Calculated properties

Task: estimate the HSE06 hybrid DFT result for TeSe (I4/m).
Answer: calculated band gap including spin-orbit coupling 0.00 eV
When Se0.5Te0.5 (alloy, P3121) is measured, the optical gap is 0.75 eV (approximate, nominal composition, optical absorption).